First-principles data

In experiments on Al2O3 (phase not stated), the band gap is 8.8 eV (direct). Calculations on alumina (Al2O3) (P21/c) with HSE06 yield a calculated band-gap energy of 6.21 eV.
With DD-r2SCANH, we obtain for Cs2CeBr6 (P-3m1) (on the lattice of Cs2CeCl6) a calculated band-gap energy of 3.57 eV.
Calculations on HfTiCo2W2 (Imm2) with HSE06 yield a calculated band-gap energy of 0.00 eV.
With r²SCAN, we obtain for FrCdI3 (Pm-3m) a calculated band-gap energy of 0.17 eV.
With HSE06, we obtain for KAg3Mn(CN)6 (P312) a calculated band-gap energy of 3.24 eV.
With HSE06, we obtain for Pb3SeTe2 (Immm) (+2% biaxial strain in the (001) plane, other dimensions held) a calculated band-gap energy of 0.99 eV.
With HSEsol, we obtain for Ti4CAs2N (P-3m1) a calculated band-gap energy of 0.00 eV.
With PBE0-1/3, we obtain for C4H5IN2O (P-1) (at 8 GPa) a calculated band-gap energy of 5.64 eV.